First-principles data

In4GaP3Sb2 (R3m) by vdW-DF2 => unit cell volume (hexagonal axes) 973.3 Å³, number of formula units Z 3
TiNbSb (I4mm) by DFT (r2SCAN) => unit cell volume 111.5 Å³, number of atoms in the cell 6, volume per atom 18.59 Å³